DFT results

Task: estimate the r²SCAN+rVV10 result for MgHgSn2As4 (I-4).
Answer: energy above hull 13 meV/atom, cohesive energy 2.93 eV/atom, density 5.71 g/cm³ and formation energy with spin-orbit coupling -0.222 eV/atom

Q: What does DFT-r2SCAN give for Zn3Ga2Al2 (P-1)?
A: The elastic constant (C44) is 16.1 GPa, the elastic constant (C55) is 26.6 GPa, the elastic constant (C66) is 28.9 GPa, the elastic constant (C14) is -0.1 GPa, the elastic constant (C15) is -0.2 GPa and the elastic constant (C16) is -9.6 GPa.